Computed values

Formula; Space group; Theory; R2SCAN gap with the coupling [eV]
KAsO3; P212121; r²SCAN + SOC; 4.18
Sr2CoTaO6; C2/m; r²SCAN + SOC; 1.65